Simulation summary

Crystal  Space group  Method  Result
Lu4AsTe3  Cmmm  GGA-PBEsol  unit cell volume (16 atoms) 408.1 Å³
GaAl2N2P  I-4m2  GGA-PBEsol  unit-cell volume 163.0 Å³; number of formula units Z 2
intermetallic Ba3In  P6_3/mmc  r²SCAN  unit cell volume (Z = 2) 359.0 Å³
rock-salt ZrS  Fm-3m  GGA-PBEsol  volume of the unit cell 137.3 Å³; number of atoms in the cell 8
copper indium iodide CuInI4  I-4  GGA-PBEsol  unit cell volume 449.8 Å³; number of formula units Z 2; volume per atom 37.48 Å³
As2Te2Se  P2_1/m  PET-OMat-S (machine-learned potential)  cell volume (Z = 2) 311.9 Å³
mercury indium tantalum oxide Hg2InTaO6  R-3  r²SCAN  conventional cell volume (hexagonal axes) 384.3 Å³; number of formula units Z 3; volume per atom 12.81 Å³
La2AsSe  Pmmn  PET-OMat-S (machine-learned potential)  cell volume V 232.7 Å³; number of formula units Z 2
Ge7SSe5Te  R3m  PET-OMat-S (machine-learned potential)  cell volume V (hexagonal axes, 42 atoms) 1014 Å³
hexagonal WSi2  -  r²SCAN  unit cell volume (Z = 3) 119.8 Å³
Ba3Ag3AlCd2Ge6  F222  r²SCAN  conventional cell volume 1410 Å³; number of atoms in the cell 60; volume per atom 23.50 Å³
intermetallic Ti2MnRh9  P4/mmm  r²SCAN  unit cell volume 166.4 Å³; number of formula units Z 1; volume per atom 13.87 Å³
Cs2PoI6  Fm-3m  r2SCAN+rVV10  unit-cell volume (36 atoms) 1634 Å³; volume per atom 45.39 Å³
copper gallium aluminum oxide Cu2GaAlO4  Pc  PBE+D4  unit cell volume (16 atoms) 183.9 Å³
intermetallic Co3Ru7  C2/m  PET-OMat-S (machine-learned potential)  cell volume 256.7 Å³; number of formula units Z 2
Kr  Fm-3m  PBEsol+D3  cell volume 172.6 Å³; number of atoms in the cell 4